First-principles data

crystal, space group, system, theory, remark, result
D019 CrCo3, -, -, r²SCAN, -, energy above hull 140 meV/atom; cohesive energy 4.28 eV/atom; states at Fermi level 0.54 per eV per atom; unenhanced Sommerfeld coefficient 5.12 mJ/(mol K²); density 8.57 g/cm³
Nb2VC2, C2/m, -, r²SCAN, -, energy above hull 39 meV/atom; cohesive energy 7.16 eV/atom; states at Fermi level 0.41 per eV per atom; unenhanced Sommerfeld coefficient 4.85 mJ/(mol K²); density 7.09 g/cm³
Fe5Al4Si, P4/mmm, ε_biax = +3% in the (110) plane, PBEsol+DMFT, -, electronic heat capacity coefficient γ 52.16 mJ/(mol K²)
TiNb3Te3I5, R3m, -, "r²SCAN+rVV10, harmonic", -, ratio of the lowest phonon gap's upper edge to its lower (1 if there is no gap) by r2SCAN 1.12; zero-point energy by r2SCAN 25.2 meV per atom; vibrational entropy at 298 K by r2SCAN 476 J/(mol K)
YRhC2, C2, -, PBEsol+DMFT, -, electronic heat capacity coefficient γ 1.928 mJ/(mol K²)
RbBi2Br7, P-1, -, r²SCAN+rVV10, -, vibrational entropy (50 K) 139 J/(mol K); vibrational entropy (100 K) 271 J/(mol K); vibrational entropy (200 K) 430 J/(mol K); vibrational entropy (298 K) 527 J/(mol K); vibrational entropy (600 K) 700 J/(mol K); vibrational entropy (1000 K) 827 J/(mol K)
amorphous aluminum titanium zirconium lanthanum oxide (Al0.29Ti0.27Zr0.25La0.19O1.76), -, -, r²SCAN+rVV10, a learned potential made the glass, vibrational entropy at 300 K 2.16 k_B per atom; zero-point energy 73.4 meV/atom
YScO3, R-3, -, "a learned potential, harmonic, on a structure that the potential relaxed and DFT didn't", -, ratio of the lowest phonon gap's upper edge to its lower (1 if there is no gap) by a learned potential 1; zero-point energy by a learned potential 65.1 meV per atom; vibrational entropy at 298 K by a learned potential 89.5 J/(mol K)